Simulation summary

formula & space group & functional & remark & result \\
\hline
hexagonal Al$_3$U$_2$C$_4$ & P6$_3$/mmc & r²SCAN & - & cell volume (18 atoms) 238.3 Å³ \\
cubic CrV$_3$ & Fm$\bar{3}$m & r2SCAN+rVV10 & - & cell volume (Z = 4) 201.4 Å³ \\
monoclinic ZrBeN$_2$ & Cm & PBE & - & volume of the unit cell 88.32 Å³; number of atoms in the cell 8 \\
orthorhombic Ti$_4$CN$_3$ & Cmmm & PET-OMAD-S (machine-learned potential) & - & unit cell volume 150.6 Å³; number of formula units Z 2 \\
Nb2Ta2VAl & C2/m & r²SCAN & - & unit cell volume 205.7 Å³; number of atoms in the cell 12 \\
tetragonal BiBa$_2$ & I4/mmm & PBEsol & - & unit cell volume (Z = 4) 522.4 Å³ \\
Y2AlGaO6 & R-3 & PBE & - & cell volume (hexagonal axes) 329.1 Å³; number of formula units Z 3 \\
IrCu & C2/m & r²SCAN & - & volume of the unit cell (40 atoms) 514.8 Å³ \\
monoclinic AlCu$_2$Mg & C2/m & PET-OMAD-S (machine-learned potential) & - & unit cell volume (8 atoms) 110.0 Å³ \\
cubic BiNa$_2$Rb & Fm$\bar{3}$m & PBEsol & doubtful: two programs disagree under PBEsol & unit cell volume (16 atoms) 505.4 Å³; volume per atom 31.59 Å³ \\
rhombohedral GaCu$_2$RuSc$_4$ & R$\bar{3}$m & SevenNet-0 (machine-learned potential) & - & unit-cell volume (hexagonal axes) 422.4 Å³; number of formula units Z 3 \\
Pt2Mo-type Ni$_2$Mo & - & PET-OMat-S (machine-learned potential) & - & cell volume 73.62 Å³; number of formula units Z 2; volume per atom 12.27 Å³ \\
trigonal GaIn$_7$GeSe$_7$ & P3m1 & vdW-DF-C09 & - & cell volume 447.8 Å³; number of atoms in the cell 16; volume per atom 27.99 Å³ \\
monoclinic TiAgKTe$_3$ & P2$_1$/m & r2SCAN+rVV10 & - & cell volume V 345.5 Å³; number of atoms in the cell 12 \\
trigonal Lu$_2$NBr$_2$ & P$\bar{3}$m1 & r2SCAN+rVV10 & - & cell volume V 103.4 Å³; number of formula units Z 1 \\
orthorhombic AlZrSc$_6$ & Cmmm & r²SCAN & - & volume of the conventional unit cell (Z = 2) 372.6 Å³ \\